Calculations on V3O7 [I-4] with DFT (PBE) yield a formation energy of -2.29 eV/atom. Experiment gives V3O7 (C2/c) a formation enthalpy of -2327.9 kJ/mol, or -2.4127 eV/atom (298 K).
Calculations on NbMo3 [P4/mmm] with PET-MAD-S 1.6 (machine-learned potential) yield an elastic constant C44 of 67.51 GPa, a Poisson's ratio (Hill average) of 0.294, a longitudinal speed of sound in a polycrystal of 5.217 km/s, a transverse speed of sound in a polycrystal of 2.820 km/s and an elastic Debye temperature of 370.2 K.
Calculations on Na<sub>2</sub>FeCl<sub>2</sub>F<sub>4</sub> [No. 12] with r2SCAN+U yield a volume of 16.2 Å³/atom.
With r2SCAN meta-GGA, we obtain for Rb2CaSnO4 [P2/m] a calculated band gap of 2.60 eV.
With r2SCAN+rVV10, we obtain for Pb2BeO3 [R32] a density of 6.83 g/cm³, an energy above competing phases of 129 meV/atom and a cohesive energy of 4.83 eV/atom.
With r2SCAN meta-GGA, we obtain for AuAg2Sb [P3m1] (remark: doubtful) a mean Fermi velocity of 11.44 10⁵ m/s.
With rSCAN, we obtain for a sheet of HfSeTe [No. 156] (number of layers: 2) a work function of 4.86 eV.
With DFT (PBEsol), we obtain for MgTi<sub>4</sub>C<sub>2</sub>S [No. 187] a phonon-limited resistivity at 300 K along the best direction of 15.71 μΩ cm, a ratio of the highest to the lowest resistivity by direction of 4.11, a phonon-limited resistivity at 77 K by Ziman's formula of 1.77 μΩ cm, a rise of the phonon-limited resistivity with temperature at 300 K of 0.42 % per K, a Drude lifetime of the electrons at 300 K of 26.2 fs and a plasma energy in PBEsol of 2.98 eV.